Computed values

r2SCAN+rVV10 gives trigonal GST124 a total magnetic moment of 0.00 μB/formula unit.

PBE+U gives monoclinic CaCrO7Ti2 [P21/m] (remark: another spin order may be lower) a total magnetic moment of 2.00 μB/formula unit.

PBE+U predicts that Pt3NiO4 [R-3] (remark: another spin order may be lower) has a total magnetic moment of 1.47 μB/formula unit.

r2SCAN predicts that hexagonal ErInZn [P63/mmc] (remark: 4f moments left out) has a total magnetic moment of 0.00 μB/formula unit.